DFT results

formula  symmetry  method  result
InBa2AsO  P2_1/m, #11  r²SCAN+rVV10  Ba 5p electron count per atom (filled states) 5.9; band center ε_5p − E_VBM of occupied Ba states -13.30 eV; In 5s electron count per atom (filled states) 1.4; band center ε_5s − E_VBM of occupied In states -4.50 eV; In 5p electron count per atom (filled states) 1.7; band center ε_5p − E_VBM of occupied In states -2.11 eV
V4Ba6SeS15  R3c, #161  DFT-r2SCAN  net magnetization 0.0 Bohr magnetons per atom